| compound | space group | case | method | remark | result |
|---|---|---|---|---|---|
| Zr2NiIr3 | R-3m | - | PET-OMat-S (machine-learned potential) | - | Voigt–Reuss–Hill shear modulus 96.12 GPa; Hill Young's modulus E_H 251.4 GPa; maximum zone-centre vibrational frequency of the computational cell 307.0 cm⁻¹; Poisson's ratio from the Hill-averaged bulk and shear moduli 0.308; polycrystalline longitudinal sound velocity 4.983 km s⁻¹; transverse sound velocity v_t of the polycrystalline aggregate 2.624 km s⁻¹ |
| γ-TiAl | #123 | Ag at the Al position (Ag_{Al}), 1-in-16 replacement | LDA | doubtful: it includes the strain energy of another functional's geometry | energy of substitution 0.73 eV |
| Mg2AuGa | P21/m | - | r²SCAN | - | ε_2^inter(3 eV) 14; ε_2^inter(5 eV) 3.2 |
| calcium tin oxide (Ca2SnO4) | #55 | 300 K | r²SCAN | - | 3rd-order/2nd-order force ratio in percent for thermal displacements with classical statistics 16; percentage contribution of four-phonon processes to the scattering of heat-carrying phonons 6; off-diagonal contribution to lattice thermal conductivity in percent 3 |
| Ni-Rh-Cu compound NiRhCu6 | #38 | - | r²SCAN | - | intensity reflection coefficient at 450 nm 62 %; intensity reflection coefficient at 550 nm 65 %; intensity reflection coefficient at 633 nm 68 %; intensity reflection coefficient at 650 nm 69 % |
| In0.25Al0.75As/Ge on In0.25Al0.75As(110) | - | - | HSE06 + SOC | - | E_v(first layer) - E_v(second layer) -1.120 eV; computed bandgap of the first layer 1.938 eV; computed bandgap of the second layer 0.291 eV |
| V-phase Sc2AlSi2 | - | - | r²SCAN | - | principal EFG component V_zz at the Sc site 1.86 ×10²¹ V/m²; EFG asymmetry parameter η at the Sc site 0.58; modulus of the scandium nuclear quadrupole coupling e²Qq/h 9.89 MHz; highest Sc NQR frequency 2.05 MHz; principal EFG component V_zz at the Al site -0.38 ×10²¹ V/m²; EFG asymmetry parameter η at the Al site 0.00 |
| Cs2NpBr8 | C2/m | - | HSE06 | - | computed band gap 2.71 eV |
| monolayer magnesium bromide stacked on monolayer zirconium diselenide | - | - | r²SCAN+rVV10 with HSE06 band edges | - | E_c(top layer) - E_c(bottom layer) 2.79 eV |
| L12 FePd3 | - | Ru at the Fe position (Ru_{Fe}), 1-in-8 replacement | PBEsol | - | density of electronic states g(E) within roughly 0.4 eV on either side of the Fermi level 1.059 states/eV per atom; DOS spin polarization near E_F -49.08 %; maximum spin magnetic moment on a single atom 3.361 Bohr magnetons |
| calcium phosphide (CaP2) | #11 | with the lattice vectors of CaAs2 | PBEsol | - | density of electronic states g(E) within roughly 0.2 eV on either side of the Fermi level 0.241 states/eV per atom |
| In-Ga-Bi compound In3GaBi4 | #215 | - | r²SCAN+rVV10 | - | shear modulus G 8 GPa; tensile modulus 21 GPa |
| Ba-Rh-Zn-In compound BaRhZnIn | #160 | - | r²SCAN | - | unscreened Drude plasma energy 3.61 eV; lowest bare plasma energy over all polarisations 2.13 eV; energy of the lowest-lying plasmon 9.89 eV; plasmonic figure of merit −ε′/ε″ at 633 nm 0.80; solar absorptance α_s (opaque) 38 %; T_vis of a 10 nm film 37 % |
| Ti6PdGe | Pm-3 | - | r²SCAN | - | ρ 6.05 g/cm³; signed distance to the hull of all other phases (positive above) 21 meV atom⁻¹; atomisation energy per atom 4.91 eV/atom; density of states at the Fermi energy 1.07 per eV per atom |
| RuTe2 | Pa-3 | electrons | HSE06 + SOC | - | Seebeck coefficient α for a doping density of 1e+18/cm³ at 300 K -335 μV/K; Seebeck coefficient α for a doping density of 1e+19/cm³ at 300 K -153 μV/K; Seebeck coefficient α for a doping density of 1e+20/cm³ at 300 K -44 μV/K |
| Rh(001) on CaTiO3(001) (orthorhombic perovskite structure) | - | - | r²SCAN+rVV10 | - | interfacial distance 1.95 Å |
| Na4OBr2 | #139 | - | r²SCAN | - | hole eff. mass (ab plane) 3.9 mₑ |
| Cu2GeTe2S | #44 | - | r²SCAN | - | intensity reflection coefficient at 450 nm 31 %; intensity reflection coefficient at 550 nm 25 %; intensity reflection coefficient at 633 nm 29 %; intensity reflection coefficient at 650 nm 30 % |
| glassy hafnium lanthanum zirconium oxynitride (Hf₀.₅₃La₀.₃₈Zr₀.₀₉O₀.₉₈₂N₀.₅₅₂) | - | - | r²SCAN+rVV10 | a learned potential made the glass | mass density 7.92 g/cm³ |
| lithium zinc hydride (Li4ZnH6) | #9 | - | r²SCAN | - | E_above_hull 29 meV atom⁻¹; atomisation energy per atom 2.30 eV/atom; ρ 1.49 g/cm³ |
| Ti3Zn4 | R-3 | - | r²SCAN | - | unscreened Drude plasma energy 2.18 eV; lowest bare plasma energy over all polarisations 2.02 eV; energy of the lowest-lying plasmon 15.21 eV; solar absorptance α_s (opaque) 45 %; T_vis of a 10 nm film 23 %; width of the hyperbolic frequency range 0.00 eV |
| W2MoSe4S2 | #156 | - | r²SCAN+rVV10 | - | density of states effective mass for electrons 1.1 mₑ; effective conduction band density of states (300 K) 3e+19 cm⁻³; energy of the next conduction band above the lowest one 0.61 eV; m_h* 0.91 mₑ; valence-band density-of-states effective mass 0.96 mₑ; effective density of states for holes at T = 300 K 2.4e+19 cm⁻³ |
| Hf2NiPdCu2Ga2 | #115 | - | r²SCAN | - | plasma energy ħω_p 3.77 eV; r.m.s. Fermi speed 4.99 ×10⁵ m/s; product of resistivity and mean free path 17.9 ×10⁻¹⁶ Ω m²; smallest principal plasma frequency 3.60 eV; largest principal plasma frequency 3.85 eV; ρλ product along the best axis 17.1 ×10⁻¹⁶ Ω m² |
| strontium manganese ruthenium germanide (SrMnRuGe2) | #119 | - | r²SCAN | - | per-atom electron population of the occupied Ge(4p) states 3.2; occupied Ge 4p band center relative to the Fermi level -2.87 eV |